HSE06 gives orthorhombic Sr2MgP2 in Pnma, no. 62 a computed band-gap energy of 1.92 eV. HSEsol gives rhombohedral ordered Sr0.25Ca0.75S in R-3m, no. 166 a net spin moment of 0.00 μB/atom. r²SCAN gives hexagonal V2AuC in P63/mmc, no. 194 a volume of 12.4 Å^3/atom. PBE gives the cubic Sr3Pb (1 1 0) surface in Pm-3m, no. 221 a vacuum work function of 2.09 eV.